Simulation summary

Zr4NbGa3 (space group I4/mcm); DFT (r2SCAN) (remark: the magnetic order is undecided); magnetic moment: 0.00 μB/atom
orthorhombic aluminium magnesium boride, 600 K; DFT (r2SCAN); Λ_median of heat-carrying phonons: 7.9 nm; median speed of heat-carrying phonons: 5.3 km s⁻¹; κ-weighted median phonon relaxation time: 1.5 ps
K4ThSe4 (space group C2/m); r2SCAN+rVV10; hole mass along the b-axis: 0.71 m0; mh* (3° from a): 24 m0
NbFePt2 (space group P4/mmm); PET-OMat-S (machine-learned potential); elastic stiffness c44: 125.0 GPa; Hill-averaged Poisson ratio: 0.218; longitudinal sound velocity vl (polycrystalline): 4.501 km s⁻¹; transverse sound velocity vt of the polycrystalline aggregate: 2.703 km s⁻¹; Debye temperature from elastic constants: 362.2 K
Cu (110) deposited on Zr2N2S (10-10); r2SCAN+rVV10 (remark: this method failed a lab check: work of separation); work per unit area to separate the interface into two free surfaces: 1.52 J/m^2
C10H17BN4O5 (space group P21); hybrid DFT (HSE06); calculated direct band gap: 4.69 eV; calculated band gap with SOC: 4.69 eV
CuS2O6F2 (copper(II) fluorosulfate) (space group P-1, triclinic); r2SCAN+rVV10; single-layer thickness (outermost atoms, center to center): 6.23 Å; basal spacing of the crystal: 6.74 Å; minimum interatomic separation between neighbouring layers: 2.81 Å
TlHg2PdBr8 (space group P-1, triclinic); r2SCAN+rVV10; energy above hull (E_hull): 90 meV per atom; cohesive energy: 2.15 eV atom⁻¹; volumetric mass density: 5.93 g/cm^3; DFT+SOC formation energy: -0.463 eV atom⁻¹
NdTaO4 (neodymium tantalate) (space group P2/c, monoclinic), 300 K; DFT (r2SCAN); Λ_median of heat-carrying phonons: 37 nm; median speed of heat-carrying phonons: 2.8 km s⁻¹; κ-weighted median phonon relaxation time: 12 ps
Nb2O5 (niobium(V) oxide) (space group C2, monoclinic); DFT (r2SCAN) (remark: signs depend on the cell's orientation); second-order non-linear optical coefficient d23: 11.0 pm/V; second-order non-linear optical coefficient d16: 6.74 pm/V; second-order non-linear optical coefficient d22: 0.53 pm/V; second-order non-linear optical coefficient d14: -0.32 pm/V
NiAs-type TiSe (space group P63/mmc); DFT (r2SCAN); EFG Vzz (Ti): -1.22 ×10²¹ V/m²; titanium electric field gradient (EFG) asymmetry parameter: 0.46; size of the Ti NMR quadrupolar coupling CQ: 7.27 MHz; highest ν_NQR(Ti): 1.52 MHz; EFG Vzz (Se): 4.41 ×10²¹ V/m²; selenium electric field gradient (EFG) asymmetry parameter: 0.30
CaTiTa(PO4)3 (space group R3c); r2SCAN+U; size of the Ti NMR quadrupolar coupling CQ: 53.6 MHz; highest ν_NQR(Ti): 11.5 MHz; EFG Vzz (Ta): -27.5 ×10²¹ V/m²; tantalum electric field gradient (EFG) asymmetry parameter: 0.01; size of the Ta NMR quadrupolar coupling CQ: 2106 MHz; highest ν_NQR(Ta): 451 MHz
NpO2I (space group P21/m, monoclinic); r2SCAN+rVV10; highest spin moment in any atom-centred sphere: 1.78 μB
rutile titania, shear strain of +1.8% between the [110] and [001] directions; DFT (PBEsol); average high-frequency dielectric constant: 7.886; direction-averaged n(0): 2.808 [lab value: unstrained TiO2 (rutile, P42/mnm): electronic permittivity = 7.37 (weighted mean over directions), refractive index = 2.71 (average)]
HfMnRhIr (space group F-43m); DFT (r2SCAN); fractional change in magnetic moment per fractional change in volume: 0.40; bulk modulus B: 201 GPa
K2ThCl8 (space group C2/m); r2SCAN+rVV10; E(VB) − E(VB−1): 0.13 eV
Ag3VSe4 (space group P-43m); r2SCAN+rVV10 and r2SCAN; αh: 0.323; hole polaron stabilization energy: 6.1 meV; polaron mass for holes: 0.74 m0; average ħω_LO: 19 meV
ZrRu3Ga2 (space group P-3m1, trigonal); DFT (r2SCAN); shear modulus: 94.0 GPa; modulus of elasticity: 246 GPa; transverse contraction ratio: 0.31; volumetric mass density: 10 g/cm^3; bulk modulus B: 213 GPa; universal anisotropy factor AU: 0.10
Ca2CuNiN2 (space group Pmmm); r2SCAN+DMFT at 600 K, paramagnetic; DMFT quasiparticle mass enhancement m*/mb: 1.32; γ_DMFT per f.u.: 6.1 mJ/(mol K²); instantaneous local moment (DFT+DMFT): 0.988 μB; DMFT local moment m_loc on long timescales: 0.15 μB; band gap of the paramagnetic state from DMFT: 0.0 eV
CaPt2O4 (space group P42/mmc, tetragonal); DFT (r2SCAN); cohesive energy with SOC: 4.74 eV atom⁻¹
KTlRuCl6 (space group C2); r2SCAN+rVV10; atomic volume: 29.6 Å³ per atom
Sr2PbCdCl8 (space group P2/m, monoclinic); r2SCAN+rVV10; atomic volume: 29.7 Å³ per atom
FeF3 (iron trifluoride) (space group Fd-3m, cubic), temperature: 300; Boltzmann equation in PET-OMat, on a structure that the potential relaxed and DFT didn't; phonon ⟨Γ/ω⟩ at 300 K (MLIP, BTE): 2.83 %; wave-like tunneling fraction of κL at 300 K from the Boltzmann transport equation with a machine learning potential: 12.42 %; MLIP-BTE ratio of four-phonon to total scattering for heat-conducting modes at T = 300 K: 10.8 %; phonon MFP at 50% of cumulative κL at 300 K from the Boltzmann transport equation with an MLIP: 29.7 nm
PtGaS (space group P21); DFT (r2SCAN); 46 component of the elastic stiffness tensor in Voigt notation: -12.6 GPa